Formula & Symmetry & Theory & Remark & Result \\
\hline
PdAg2CuIn2 & P3m1 & SevenNet-0 (machine-learned potential) & - & unit cell volume 107.3 Å³; number of atoms in the cell 6 \\
brannerite-type CdV2O6 & C2/m & r2SCAN & - & unit cell volume (Z = 2) 214.6 Å³; volume per atom 11.92 Å³ \\
hexagonal Mn3Ga & - & HSE12s & doubtful & cell volume V (8 atoms) 141.4 Å³; volume per atom 17.68 Å³ \\
BaZnF4 & Cmc21 & CHGNet 0.3.0 (machine-learned potential) & - & unit-cell volume (Z = 4) 378.1 Å³ \\
Ir4BSi & C2/m & PBEsol & - & volume of the unit cell (Z = 2) 162.7 Å³; volume per atom 13.56 Å³ \\
YBi2O4F & P4/mmm & HSE06+D3 & - & volume of the conventional unit cell 119.4 Å³; number of atoms in the cell 8; volume per atom 14.92 Å³ \\
Mg3Te2Se & Cmc21 & r²SCAN+rVV10 & - & cell volume (24 atoms) 737.8 Å³ \\
In4ScAlN6 & P3m1 & PBEsol & - & cell volume V (12 atoms) 172.9 Å³ \\